Simulation summary

[r2SCAN+rVV10] RbSrHgBi in F-43m: valence-band separation Ev1 − Ev2 = 0.37 eV
[r2SCAN] ThP2N4 in No. 5: valence-band separation Ev1 − Ev2 = 0.75 eV